Crystal & Symmetry & System & Method & Interstitial fluorine binding energy [eV] & ΔV on adding one F atom [Å³] & net spin moment change of the simulation cell after inserting one fluorine atom [μ_B] \\
\hline
Sc4SiS3 & I4/mmm & interstitial F & revTPSS & 2.13 & 13.0 & 0.00 \\